Calculated properties

[r²SCAN] Pd2Ba3 (R-3c): N_5d(E_F) of Ba in states/(eV·Ba atom) = 0.53, N_4d(E_F) of Pd in states/(eV·Pd atom) = 0.043
[r²SCAN] Al5ZnNi6 (Cmmm): formation energy = -0.60 eV atom⁻¹